Simulation summary

SevenNet-l3i5 (machine-learned potential) predicts that Na4Br2IClF4 (Amm2, no. 38) has a cell volume V (24 atoms) of 504.4 Å³.
DFT (r2SCAN) gives HfTiNi6 (Cmmm) a cell volume V of 193.2 Å³, a number of atoms in the cell of 16 and a volume per atom of 12.08 Å³.
DFT (r2SCAN) gives Sc3SiN (Pm-3m) a unit-cell volume (5 atoms) of 81.25 Å³.
r2SCAN+D3(BJ) gives HfTe2 (hafnium ditelluride) (P63mc, no. 186) (remark: doubtful) a unit-cell volume (6 atoms) of 187.3 Å³.
r2SCAN+rVV10 predicts that NaLi4I5 (P3m1, no. 156) has a unit cell volume of 291.8 Å³ and a number of atoms in the cell of 10.
DFT (r2SCAN) predicts that Ga6O (R-3m) has a unit-cell volume (hexagonal axes) of 860.0 Å³ and a number of formula units Z of 6.
r2SCAN+rVV10 gives CdB2O3F2 (P31m, no. 157) a unit cell volume (Z = 1) of 72.57 Å³.
rev-vdW-DF2 predicts that MnP-type vanadium monosulfide has a unit cell volume of 107.4 Å³ and a number of atoms in the cell of 8.
PET-OMat-S (machine-learned potential) predicts that Zn2TeS (P-4m2, no. 115) has a cell volume V of 98.73 Å³, a number of atoms in the cell of 4 and a volume per atom of 24.68 Å³.
PET-OMat (a learned potential that was trained on PBE), at its own relaxed structure and not DFT's predicts that CrS (chromium(II) sulfide) (C2/c, no. 15) (remark: in space group P6_3/mmc) has a cell volume V of 118.9 Å³ and a number of atoms in the cell of 8.
DFT (r2SCAN) predicts that AlGa3O4 (C2, no. 5) has a cell volume of 211.5 Å³ and a number of formula units Z of 2.
r2SCAN-L predicts that NaInSe2 (P-6m2) has a cell volume (Z = 1) of 104.9 Å³.
DFT (r2SCAN) predicts that In2Al3PAs4 (Imm2, no. 44) has a unit-cell volume of 488.2 Å³ and a number of formula units Z of 2.
rev-vdW-DF2 gives ScSbSeTe2 (Cm, no. 8) a cell volume of 596.4 Å³, a number of formula units Z of 4 and a volume per atom of 29.82 Å³.
PET-OMAD-S+D3(BJ) (machine-learned potential) predicts that In3Ga2Al2P7 (R3m, no. 160) has a cell volume V (hexagonal axes, 42 atoms) of 915.6 Å³.
PBE+D2 predicts that NbMo (P2/m) has a volume of the conventional unit cell of 101.1 Å³ and a number of atoms in the cell of 6.